Computed values

When Tb on Ca's site in scheelite-type CaMoO4 (I41/a) is calculated with r²SCAN with HSE06 band edges (remark: further charges may be stable), the emission width at 300 K (hole capture at charge 0) is 0.67 eV.